Ti4N5 [I4/m] / GGA-PBEsol / conventional cell volume: 179.3 Å³ / number of formula units Z: 2
Hg2ZnSTe2 [Imm2] / GGA-PBEsol / conventional cell volume (Z = 2): 348.2 Å³
LaRhGe3 [I4mm] / r²SCAN / conventional cell volume (10 atoms): 198.5 Å³
FePtGa2 [P4/mmm] / GGA-PBE / conventional cell volume: 54.63 Å³ / number of atoms in the cell: 4
Li4CaMgSi2 [R3m] / PET-OMat-S (machine-learned potential) / conventional cell volume (hexagonal axes, Z = 3): 454.5 Å³
ZrIrGe [P-6m2] / MACE-MPA-0 (machine-learned potential) / conventional cell volume: 51.13 Å³ / number of formula units Z: 1
CdTe / GGA-PBE / conventional cell volume: 289.9 Å³ / number of formula units Z: 4
β-RuP4 [P-1] / r²SCAN / conventional cell volume: 234.1 Å³ / number of atoms in the cell: 15
Cs3NiCl5 [Cmcm] / r2SCAN+U / conventional cell volume: 1147 Å³ / number of formula units Z: 4
ZrTi2NiSi4 [Pm] / r²SCAN / conventional cell volume (8 atoms): 124.3 Å³
RhBiSe [P2_13] / HISS / conventional cell volume (12 atoms): 248.0 Å³ / volume per atom: 20.67 Å³
WO3 [P2_1/c] / r²SCAN / conventional cell volume: 212.5 Å³ / number of formula units Z: 4 / volume per atom: 13.28 Å³
Ruddlesden–Popper Sr3V2O7 [I4/mmm] / r2SCAN+U / conventional cell volume (24 atoms): 302.4 Å³ / volume per atom: 12.60 Å³
TiSe2 [P6_3mc] / r2SCAN+D3(BJ) / conventional cell volume (6 atoms): 133.1 Å³
CaTi2WO8 [C2/m] / PET-OMAD-S (machine-learned potential) (remark: doubtful: it relaxed to a cell whose proportions differ from the given one's by over 8%) / conventional cell volume: 278.8 Å³ / number of atoms in the cell: 24
KCrI3 [Pnma] / GGA-PBE / conventional cell volume (20 atoms): 719.8 Å³